Simulation summary

## AlMg14CuO16 (Pmmm)
HSE06 hybrid DFT results
unit-cell volume (Z = 1): 296.6 Å³

## Al6Pt3Pd5La2 (Pm)
r2SCAN meta-GGA results
conventional cell volume (Z = 1): 283.2 Å³
volume per atom: 17.70 Å³

## BiInAgNi2 (P3m1)
DFT (PBEsol) results
volume of the unit cell (5 atoms): 88.59 Å³

## Ga9W (Cm)
r2SCAN meta-GGA results
unit cell volume (Z = 16): 3118 Å³

## TbTeI (Pmmn)
HSE06+D3 results
volume of the unit cell (Z = 2): 216.3 Å³
volume per atom: 36.05 Å³

## RuNiAl (P3m1)
MS-B86bl results
remark: doubtful
unit cell volume (Z = 2): 78.73 Å³

## CeCs2At6 (C2/m)
r2SCAN+rVV10 results
volume of the unit cell (Z = 2): 884.7 Å³

## NiBa3O4 (R-3c)
rigid-ion Morse (force field) results
unit cell volume (hexagonal axes, Z = 6): 909.3 Å³

## Cd3PFI2 (Pm)
optB88-vdW results
volume of the unit cell: 235.4 Å³
number of atoms in the cell: 7

## cadmium diarsenide (I4_122)
DFT-LDA results
volume of the conventional unit cell: 288.7 Å³
number of formula units Z: 4
volume per atom: 24.06 Å³

## cubic calcium metagermanate perovskite
rigid-ion Morse (force field) results
cell volume (Z = 1): 52.59 Å³

## Al2Ni2Ru3Ti3 (Amm2)
DFT (PBEsol) results
cell volume: 266.2 Å³
number of formula units Z: 2
volume per atom: 13.31 Å³

## BeZnGe2Sb4 (I-4)
DFT (PBEsol) results
volume of the conventional unit cell (Z = 2): 423.5 Å³

## AlMg2AgS4 (I-42m)
PET-MAD-S 1.6 (machine-learned potential) results
cell volume V (16 atoms): 352.1 Å³
volume per atom: 22.01 Å³

## Sr3BN3 (P6_3/m)
r2SCAN meta-GGA results
conventional cell volume (Z = 2): 240.1 Å³
volume per atom: 17.15 Å³

## galena (lead sulphide) (Fm-3m)
DFT (PBEsol) results
unit-cell volume (8 atoms): 204.8 Å³

## Ti3C2Sn MAX phase (P63/mmc)
DFT (PBEsol) results
conventional cell volume (Z = 2): 155.6 Å³

## ordered CdSnS1.5Se0.5 (Cm)
r2SCAN meta-GGA results
cell volume: 402.2 Å³
number of atoms in the cell: 16

## TiHgTe2 (P6_3/mmc)
r2SCAN meta-GGA results
cell volume (Z = 2): 265.4 Å³

## Ta3V2Mo (Cmmm)
r2SCAN meta-GGA results
unit-cell volume (Z = 4): 390.7 Å³

## HfPtSi (P21/m)
r2SCAN meta-GGA results
unit cell volume (18 atoms): 288.7 Å³

## C12H6N2S3 (P-1)
r2SCAN+rVV10 results
conventional cell volume: 551.5 Å³
number of formula units Z: 2

## SnCSi (C2/m)
DFT (PBEsol) results
unit cell volume: 203.9 Å³
number of formula units Z: 4

## gasparite-(La) (lanthanum arsenate)
HSE06 hybrid DFT results
cell volume: 333.8 Å³
number of formula units Z: 4

## Mg5STe4 (I-4m2)
MACE-MPA-0 (machine-learned potential) results
conventional cell volume: 638.2 Å³
number of formula units Z: 2
volume per atom: 31.91 Å³

## ScGaN2 (P-3m1)
DFT-LDA results
unit cell volume: 94.48 Å³
number of formula units Z: 2
volume per atom: 11.81 Å³

## TiHf2N2 (C2/m)
r2SCAN meta-GGA results
unit-cell volume (Z = 4): 259.2 Å³

## silicon dioxide (I-42d)
GAM results
unit cell volume (12 atoms): 180.8 Å³

## SnMg4SiO8 (P3m1)
DFT (PBEsol) results
volume of the unit cell: 157.9 Å³
number of formula units Z: 1

## Gd4Mg3Rh2 (P2/m)
r2SCAN meta-GGA results
conventional cell volume: 227.0 Å³
number of atoms in the cell: 9

## Mo2VReTe8 (Imm2)
rev-vdW-DF2 results
unit cell volume (24 atoms): 602.9 Å³

## NaKRbAs (F-43m)
PBE0 results
conventional cell volume: 484.8 Å³
number of formula units Z: 4